First-principles data

At the r2SCAN meta-GGA level, Cs3Ba(AsO4)2 (space group No. 12) shows an electron effective mass m_e* at 3° to [101] of 1.6 m0, a m_e*[010] of 34 m0 and an electron effective mass m_e* at 20° to [10−1] of 36 m0.
According to r2SCAN+rVV10, Tl2HBr3 (space group No. 15) has an effective mass m_n* for electrons 5° away from the a axis of 0.32 m0, an effective electron mass at 5° to the ab-plane normal of 0.39 m0 and a m_e*[010] of 1.3 m0.
At the r2SCAN meta-GGA level, KAg2Cd2F7 (space group No. 44) shows a m_e* along c of 0.51 m0, an electron effective mass along [100] of 0.53 m0 and a m_e*[010] of 0.86 m0.
At the r2SCAN+U level, CrSbO4 (space group Cmmm) shows an electron effective mass along [100] of 0.56 m0, a m_e*[010] of 0.60 m0 and a m_e* along c of 0.63 m0.